DFT results

CsInF₃ (cesium indium fluoride) (Fm-3m)
functional: PBEsol+D3(BJ)
unit-cell volume: 793.0 Å³
number of atoms in the cell: 40

NaMnH₄ (sodium manganese hydride) (Cmmm)
functional: GGA-PBEsol
unit-cell volume: 119.1 Å³
number of formula units Z: 2

PtSSe (P2/m)
functional: r2SCAN+D3(BJ)
unit-cell volume: 119.7 Å³
number of formula units Z: 2
volume per atom: 19.95 Å³

In₂RuMoSe₆ (indium ruthenium molybdenum selenide) (P1)
functional: r2SCAN+rVV10
unit-cell volume: 1461 Å³
number of atoms in the cell: 60

La₂Pd₅Ge (lanthanum palladium germanide) (I4mm)
functional: r²SCAN
unit-cell volume (Z = 2): 324.5 Å³

NiCoSi₄ (nickel cobalt silicide) (P4/mmm)
functional: PET-OMat-S (machine-learned potential)
unit-cell volume: 77.65 Å³
number of formula units Z: 1
volume per atom: 12.94 Å³

Cs3OsO4 (I4/mmm)
functional: PET-OMat-S (machine-learned potential)
unit-cell volume (16 atoms): 386.8 Å³
volume per atom: 24.18 Å³

SmTi₂AlN (samarium titanium aluminum nitride) (P4/mmm)
functional: GGA-PBEsol
unit-cell volume (Z = 1): 82.05 Å³
volume per atom: 16.41 Å³